ReTeS (space group F-43m), temperature: 600, bands: hse06, carriers: holes, doping: 19
functional: r²SCAN's bands fitted to HSE06's (with spin-orbit coupling)
band-gap energy of the bands employed, from HSE06 with spin-orbit coupling (SOC): 0.46 eV

SnZrO3 (space group R-3, No. 148)
functional: r²SCAN's bands fitted to HSE06's (with spin-orbit coupling)
band-gap energy of the bands employed, from HSE06 with spin-orbit coupling (SOC): 2.92 eV

BaLi2SiSe4 (space group I-42m, No. 121), temperature: 300, bands: hse06, carriers: holes, doping: 19
functional: r²SCAN's bands fitted to HSE06's (with spin-orbit coupling)
band-gap energy of the bands employed, from HSE06 with spin-orbit coupling (SOC): 2.81 eV